Calculated properties

1. CuPt [No. 141]: WC near-Fermi-level density of states (DOS, window half-width ≈ 0.2 eV) 0.797 states/eV per atom, avg. Fermi velocity vF 2.867 10⁵ m/s